Computed values

compound, symmetry, theory, result
hexagonal DyH3O3, P63/m, PBE, cell volume (14 atoms) 125.5 Å³; volume per atom 8.966 Å³
Sn2Ge9Si, P3m1, r2SCAN+SOC, unit cell volume 294.5 Å³; number of formula units Z 1; volume per atom 24.54 Å³